DFT results

compound & theory & remark & result \\
\hline
cubic ThN(100) deposited on hexagonal Ru(10$\bar{1}$1) & r2SCAN+rVV10 & - & interfacial work of separation 3.20 J/m2; shortest distance across the interface 2.51 Å; work function difference (ThN minus Ru) -2.66 eV \\
cubic CoSi(110) deposited on cementite-type Cr$_3$C(011) & r2SCAN+rVV10 & - & interfacial work of separation 4.42 J/m2; shortest distance across the interface 1.90 Å; work function difference (CoSi minus Cr$_3$C) 0.48 eV \\
film of Cd(0001) on tungsten carbide-type MoC(10$\bar{1}$0) & r2SCAN+rVV10 & - & interfacial work of separation 1.59 J/m2; metal–substrate work of adhesion W$_a$ (not exceeding 2σ_metal) 0.919 J/m2; equilibrium wetting angle θ$_{eq}$ 0 degrees; interface spacing 2.40 Å \\
P4/nmm NdSF(001) on I4/mcm AgAuF4(100) & r2SCAN+rVV10 & - & interfacial work of separation 1.58 J/m2; shortest distance across the interface 2.18 Å; interface dipole barrier -0.86 eV \\
cubic TaC(100) deposited on tetragonal HgI$_2$(001) & r2SCAN+rVV10 & this method failed a lab check: work of separation & interfacial work of separation 0.552 J/m2 \\
rhombohedral AlF$_3$(10$\bar{1}$4) deposited on orthorhombic ScAlO$_3$(100) & r2SCAN+rVV10 & - & interfacial work of separation 2.82 J/m2; shortest distance across the interface 1.79 Å; interface dipole barrier 2.85 eV \\
Sb(0001) on TaN-ended TaN(11−21) (ε-TaN structure) & r2SCAN+rVV10 & - & interfacial work of separation 1.38 J/m2; metal–substrate work of adhesion W$_a$ (not exceeding 2σ_metal) 0.60 J/m2; equilibrium wetting angle θ$_{eq}$ 0 degrees; interface spacing 2.39 Å \\
cubic Li$_2$Te(111) deposited on monoclinic Ga$_2$Se$_3$(010) & r2SCAN+rVV10 & - & interfacial work of separation 0.456 J/m2; shortest distance across the interface 2.50 Å; interface dipole barrier -1.30 eV \\
rutile-type IrO$_2$(101) deposited on monoclinic Nb$_2$Se(001) & r2SCAN+rVV10 & - & interfacial work of separation 2.10 J/m2; shortest distance across the interface 1.98 Å; work function difference (IrO$_2$ minus Nb$_2$Se) 1.80 eV \\
In(101) on SnO2(110) (rutile structure) & r2SCAN+rVV10 & this method failed its lab check & interfacial work of separation 1.20 J/m2; metal–substrate work of adhesion W$_a$ (not exceeding 2σ_metal) 1.03 J/m2; equilibrium wetting angle θ$_{eq}$ 0 degrees \\
tetragonal RuIn$_3$(001) deposited on cubic YN(100) & r2SCAN+rVV10 & - & interfacial work of separation 1.43 J/m2; shortest distance across the interface 2.29 Å; interface dipole barrier 1.31 eV \\
cubic TlBr(100) deposited on orthorhombic Si$_2$N$_2$O(110), fit 2 & r2SCAN+rVV10 & - & interfacial work of separation 0.580 J/m2; shortest distance across the interface 2.26 Å; interface dipole barrier -1.25 eV \\
body-centered cubic W(100) deposited on bcc Cr(100) & r2SCAN+rVV10 & - & interfacial work of separation 3.97 J/m2; shortest distance across the interface 2.36 Å \\
tetragonal Sn(110) deposited on tetragonal BaNb$_7$O$_9$(001), fit 2 & r2SCAN+rVV10 & - & interfacial work of separation 0.967 J/m2; shortest distance across the interface 2.80 Å; work function difference (Sn minus BaNb$_7$O$_9$) 1.46 eV \\
cubic GaSb(111)A deposited on hexagonal CaAgAs(10$\bar{1}$0) & r2SCAN+rVV10 & - & interfacial work of separation 1.30 J/m2; shortest distance across the interface 2.48 Å \\
trigonal MgCl$_2$(0001) deposited on rhombohedral GeSb$_2$Te$_4$(0001), fit 2 & r2SCAN+rVV10 & - & interfacial work of separation 0.172 J/m2; shortest distance across the interface 3.66 Å; interface dipole barrier -0.0332 eV \\
trigonal SrZn$_2$P$_2$(10$\bar{1}$1) deposited on tetragonal Cs$_2$HgO$_2$(110) & r2SCAN+rVV10 & - & interfacial work of separation 0.669 J/m2; shortest distance across the interface 2.08 Å; interface dipole barrier 2.04 eV \\
body-centered cubic Na(100) deposited on hexagonal InN(11$\bar{2}$0) & r2SCAN+rVV10 & this method failed a lab check: work of separation & interfacial work of separation 1.18 J/m2 \\
trigonal TiTe$_2$(0001) deposited on NaCl-type KH(110) & r2SCAN+rVV10 & this method failed a lab check: work of separation & interfacial work of separation 0.288 J/m2 \\
cubic InAs(100) deposited on tetragonal HgI$_2$(001) & r2SCAN+rVV10 & - & interfacial work of separation 0.34 J/m2; shortest distance across the interface 3.34 Å; interface dipole barrier 0.41 eV \\
film of Pt(001) on fluorite-type CeO$_2$(110) & r2SCAN+rVV10 & this method failed a lab check: a work of adhesion's change between two substrates & interfacial work of separation 1.66 J/m2; metal–substrate work of adhesion W$_a$ (not exceeding 2σ_metal) 1.66 J/m2; equilibrium wetting angle θ$_{eq}$ 110 degrees \\
orthorhombic KCuO$_2$(010) deposited on orthorhombic AlInN$_2$(010) [wurtzite (10-10)] & r2SCAN+rVV10 & - & interfacial work of separation 0.49 J/m2; shortest distance across the interface 2.69 Å; interface dipole barrier -1.47 eV \\
tetragonal ThOS(001) deposited on defect chalcopyrite ZnIn$_2$Se$_4$(100) & r2SCAN+rVV10 & - & interfacial work of separation 0.429 J/m2; shortest distance across the interface 2.61 Å; interface dipole barrier -0.315 eV \\
R-3c Ti2O3(01-12) on R-3c LaCuO3(10-14) & r2SCAN+rVV10 & - & interfacial work of separation 4.33 J/m2; shortest distance across the interface 1.68 Å; work function difference (Ti$_2$O$_3$ minus LaCuO$_3$) -3.01 eV \\
Pm-3m NdHg(111) on Fm-3m HfO2(111) & r2SCAN+rVV10 & this method failed a lab check: work of separation & interfacial work of separation 0.999 J/m2 \\
cubic LiCl(100) deposited on tetragonal AgYTe$_2$(001) & r2SCAN+rVV10 & - & interfacial work of separation 0.357 J/m2; shortest distance across the interface 2.86 Å; interface dipole barrier -0.664 eV \\
tetragonal ZnGeAs$_2$(110) deposited on cubic SiGe(110) & r2SCAN+rVV10 & - & interfacial work of separation 2.33 J/m2; minimum film–substrate interatomic distance 2.36 Å \\
rutile-type RuO$_2$(100) deposited on cubic ZnS(110) & r2SCAN+rVV10 & this method failed a lab check: work of separation & interfacial work of separation 0.62 J/m2 \\
pyrite-type PdSb$_2$(100) deposited on cubic LuNiSb(110) & r2SCAN+rVV10 & this method failed a lab check: work of separation & interfacial work of separation 1.49 J/m2 \\
bilayer MoS2 & r2SCAN+rVV10 & this method failed a lab check: work of separation & work of adhesion 0.346 J/m2 \\
Fm-3m YB12(100) on Ibam Ti6Ge5(010) & r2SCAN+rVV10 & - & interfacial work of separation 3.31 J/m2; shortest distance across the interface 2.04 Å; work function difference (YB$_{12}$ minus Ti$_6$Ge$_5$) 1.12 eV \\
Fd-3m YPt2(111) on Fm-3m Pt(111) & r2SCAN+rVV10 & - & interfacial work of separation 4.49 J/m2; shortest distance across the interface 2.55 Å; work function difference (YPt$_2$ minus Pt) -2.15 eV \\